DFT results

| Formula | Space group | Method | Density [g/cm³] | experiment |
|---|---|---|---|---|
| Mn2SiO4 | Fddd | r2SCAN+U+rVV10 | 4.29 | Mn2SiO4 (olivine, Pnma): density 4.1545 g/cm³ (298 K, X-ray diffraction) |